1. Al₄BaS₇ [Pmn2₁, no. 31], Si_Al, Wyck. 4b, frac. coords. 0.12 0.67 0.4: r2SCAN with HSE06 band edges number of unpaired electrons (q = +1) 0.00, number of unpaired electrons (q = 0) 1, number of unpaired electrons (q = -1) 0.00
2. YB₃O₆ [Ibam, no. 72], N_O, 16k site at (0.15, 0.4, 0.15): r2SCAN with HSE06 band edges number of unpaired electrons (q = +2) 1, number of unpaired electrons (q = +1) 0.00, number of unpaired electrons (q = 0) 1, number of unpaired electrons (q = -1) 0.00
3. BiAc₂Rb₃S₆ [C2/m, no. 12], Sn_Bi: r2SCAN+rVV10 with HSE06 band edges number of unpaired electrons (q = +1) 0.00, number of unpaired electrons (q = 0) 1, number of unpaired electrons (q = -1) 0.00
4. WLu₂O₆ [P2₁2₁2₁, no. 19], Luᵢ: r2SCAN with HSE06 band edges (remark: further charges may be stable) number of unpaired electrons (q = +3) 0.00, number of unpaired electrons (q = +2) 1, number of unpaired electrons (q = +1) 2